Simulation summary

HfSi₃C₄ (P3m1) by GFN1-xTB (tight binding) → cell volume V (16 atoms) 201.4 Å³
Cu₂AgInTiSe₄ (P4̄2m) by PBEsol → cell volume V 219.4 Å³, number of formula units Z 1
SrAuO2 (R-3m) by r2SCAN → cell volume V (hexagonal axes, Z = 3) 238.6 Å³
MgZn4Se2Te3 (R3m) by HISS → cell volume V (hexagonal axes) 810.0 Å³, number of formula units Z 3
CoNi₂Si₆ (P3̄m1) by r2SCAN → cell volume V (9 atoms) 114.3 Å³, volume per atom 12.70 Å³
K₃ClBr₂ (P3̄m1) by MACE-MPA-0 (machine-learned potential) → cell volume V 215.2 Å³, number of formula units Z 1, volume per atom 35.87 Å³
SnGe₃Si₃C (Pm) by SevenNet-l3i5 (machine-learned potential) → cell volume V 327.1 Å³, number of formula units Z 2
YSc₂N₃ (I4/mmm) by AM05 → cell volume V 148.3 Å³, number of formula units Z 2